DFT results

Crystal  Space group  Case  Functional  Remark  Magnetic moment [μB per atom]
Rh2CdIn  P4/mmm  -  DFT (r2SCAN)  -  0.00
SrZn2P2  P-3m1  -  r2SCAN+rVV10  -  0.00
GdInO3  P63cm  -  DFT (r2SCAN)  the magnetic order is undecided  0.47
ThRh3  Pm-3m  -  DFT (r2SCAN)  -  0.00
PbGeP2Se6  P21  -  DFT (r2SCAN)  -  0.00
BaNi2PtO6  P312  -  DFT (r2SCAN)  -  0.00
LiCa2PdH6  P4/mmm  -  DFT (r2SCAN)  -  0.00
beta-NiZn  Pm-3m  cell parameters taken from NiAl  DFT-PBEsol  -  0.00
RuGe2  I4/mmm  -  DFT-PBE  -  0.09
Hg2InNbF6  R3  -  DFT (r2SCAN)  -  0.00
KTiNbO5  Pnma  -  r2SCAN+rVV10  -  0.00
Ni2In-type CaH2  -  -  DFT (r2SCAN)  -  0.00
Li5Fe2Cr3O10  C2/m  -  DFT-PBE  -  0.00
SnF2  C2/c  -  rev-vdW-DF2  -  0.00
NiBr2  R-3m  -  DFT (r2SCAN)  -  0.67
Cs3Sn3SiCl13  P-3  -  HSEsol  -  0.00
Si3N4  Pnma  -  DFT (r2SCAN)  -  0.00
LiSn3  Pm-3m  -  DFT (r2SCAN)  -  0.00
SrLaAl4  Imm2  -  DFT (r2SCAN)  -  0.16
YAgTe2  P3m1  -  hybrid DFT (HSE06)  -  0.00
MnPdAs  F-43m  -  DFT-PBE  -  1.36
Sr4As2O  I4/mmm  -  DFT (r2SCAN)  -  0.00
Na2LiAg3Bi2  P6/mmm  -  r2SCAN+rVV10  -  0.00
cubic GeS  Fm-3m  -  DFT (r2SCAN)  -  0.00